Simulation summary

When Ba3SnN (P63/mmc) is calculated with r²SCAN, the unit-cell volume (Z = 2) is 346.2 Å³ and the volume per atom is 34.62 Å³.